HSE06 + SOC predicts that free holes in BaLa<sub>2</sub>TiN<sub>4</sub> in #63 has a Seebeck coefficient S at T = 300 K and doping concentration 1e+18 cm⁻³ of 691 uV/K, a Seebeck coefficient S at T = 300 K and doping concentration 1e+19 cm⁻³ of 493 uV/K, a Seebeck coefficient S at T = 300 K and doping concentration 1e+20 cm⁻³ of 299 uV/K and a Seebeck coefficient S at T = 300 K and doping concentration 1e+21 cm⁻³ of 117 uV/K.